First-principles data

| compound | symmetry | system | functional | remark | result |
|---|---|---|---|---|---|
| Mg$_{5}$Pt$_{4}$Y$_{9}$ | P4/mmm, #123 | - | r²SCAN | - | number of electrons in occupied 4d states per Y atom 2.2; E$_{F}$-referenced center of mass of the occupied Y 4d partial DOS -1.88 eV; number of electrons in occupied 5d states per Pt atom 9.0; E$_{F}$-referenced center of mass of the occupied Pt 5d partial DOS -3.63 eV |
| S$_{3}$SbSr | Pnma, #62 | - | r²SCAN | - | bare intraband plasma frequency ħω_p 2.16 eV; lowest principal unscreened plasma frequency 1.40 eV; first (lowest) plasmon energy 16.95 eV; solar absorptance α$_{s}$ (opaque) 69 %; daylight transmittance of a 10 nm film 58 %; hyperbolic window width 0.00 eV |
| RbMnF4 | P21/c | - | r²SCAN+U | - | stiffness matrix element C$_{44}$ 17.6 GPa; stiffness matrix element C$_{55}$ 22.7 GPa; stiffness matrix element C$_{66}$ 13.5 GPa; stiffness matrix element C$_{15}$ 3.6 GPa; stiffness matrix element C$_{25}$ 1.4 GPa; stiffness matrix element C$_{35}$ -1.3 GPa |
| Fe$_{2}$GdO$_{5}$Ra | P4/mmm, #123 | - | r²SCAN+U shifted to the HSE06 gap | - | n(0) 2.64; optical permittivity ε$_{opt}$ 6.97; long-wavelength refractive-index anisotropy 1.015; birefringence value (Δn) at λ = 589 nm 1.879; energy at which direct absorption first reaches 1 per micrometre 1.52 eV; calculated offset of the absorption onset above the band gap 0.03 eV |
| tetragonal Ni$_{3}$Ta | - | - | r²SCAN | - | square root of the per-axis mean-square displacement (MSD) of Ta at 0 K 0.027 Å; square root of the per-axis mean-square displacement (MSD) of Ni at 0 K 0.039 Å |
| Cs$_{2}$HfSc$_{2}$Te$_{6}$ | C2/m, #12 | - | r²SCAN+rVV10 | - | formation energy per atom -1.36 eV/atom |
| C$_{3}$H$_{4}$CdIN$_{3}$S | P2$_{1}$/c, #14 | - | r²SCAN+rVV10 | - | stiffness matrix element C$_{44}$ 6.4 GPa; stiffness matrix element C$_{55}$ 4.2 GPa; stiffness matrix element C$_{66}$ 9.2 GPa; stiffness matrix element C$_{15}$ -1.9 GPa; stiffness matrix element C$_{25}$ 1.9 GPa; stiffness matrix element C$_{35}$ -0.3 GPa |
| AlINiO$_{6}$ | P4$_{2}$nm, #102 | - | r²SCAN | - | maximum spin moment within an atomic sphere 1.64 μ_B; energy of the lowest competing magnetic order relative to the lowest altermagnetic order -17 meV per magnetic atom |
| delafossite silver aluminum oxide | R-3m, #166 | Ni dopant on an Al site, 25% Ni | r²SCAN-L | - | net spin magnetisation per cell 1 μ_B; max. atomic spin moment m$_{s}$ 0.896 μ_B |
| lithium zinc nitride | F-43m, #216 | - | GGA-PBEsol | - | lowest zone-centre optic mode frequency (negative when imaginary) 342.7 cm^-1; average lattice thermal conductivity at 300 K 15.40 W/m-K; directionally averaged lattice thermal conductivity at 300 K without isotope scattering 18.36 W/m-K |
| GeTe$_{4}$Y$_{4}$ | C2/m, #12 | Ge vacancy, in the growth that favours it most | r²SCAN+rVV10 with HSE06 band edges | further charges may be stable | formation energy at the VBM for charge state +4 2.79 eV; formation energy at the VBM for charge state +3 2.06 eV; formation energy at the VBM for charge state +2 1.87 eV |
| As$_{2}$K$_{2}$Si | Ibam, #72 | - | r²SCAN+rVV10 shifted to the HSE06 gap | - | calculated offset of the absorption onset above the band gap 0.43 eV; energy at which direct absorption first reaches 10 per micrometre 3.13 eV; direct optical absorption coefficient α at λ = 589 nm 0.59 per μm; theoretical maximum power conversion efficiency of a 0.5 μm thick solar cell from direct absorption 14.5 % |
| Ba2CaSnSe4 | P2/m | - | HSE | - | optical permittivity ε$_{opt}$ 6.45; real part of the refractive index 2.54; birefringence magnitude 0.102; sub-bandgap reflectance 0.189; electronic polarizability 38.4 Å³ per formula unit |
| ClCs$_{4}$P | R-3m, #166 | - | r²SCAN+rVV10 | - | d$_{NN}$(Cs–P) 3.30 Å; d$_{NN}$(Cs–Cl) 3.58 Å |
| K2PaS3 | C2/m | - | r²SCAN+rVV10 shifted to the HSE06 gap | - | refractive index at 589 nm normal to the ab plane 2.07; b-axis refractive index at 589 nm 2.16; refractive index along the a axis at 589 nm 2.16 |
| Al$_{3}$Co$_{2}$Ru | P4/mmm, #123 | - | r²SCAN | - | intensity reflection coefficient at 450 nm 40 %; intensity reflection coefficient at 550 nm 49 %; intensity reflection coefficient at 633 nm 53 %; intensity reflection coefficient at 650 nm 53 % |